1. intermetallic HfRuGa₅ (No. 123): PBEsol+DMFT electronic specific heat coefficient Cel/T 6.342 mJ/(mol K²)
2. scandium iron carbide (ScFeC₂) (No. 38): PBEsol+DMFT electronic specific heat coefficient Cel/T 13.328 mJ/(mol K²)
3. calcium palladium platinum antimonide (Ca₂Pd₃PtSb₄) (No. 115): r2SCAN distance to the convex hull 68 meV/atom, E_coh per atom 3.98 eV atom⁻¹, total density of states (TDOS) at EF 0.40 per eV per atom, γ_band 9.5 mJ/(mol K²), density ρ 7.94 g/cm³, ΔHf (incl. SOC) -0.736 eV atom⁻¹
4. CsBiSiS4 (P21/c): r2SCAN+rVV10 heat capacity Cv at 50 K 60.2 J/(mol K), heat capacity Cv at 100 K 102.2 J/(mol K), heat capacity Cv at 200 K 140.7 J/(mol K), heat capacity Cv at 298 K 156.1 J/(mol K), heat capacity Cv at 600 K 169.4 J/(mol K), heat capacity Cv at 1000 K 172.9 J/(mol K)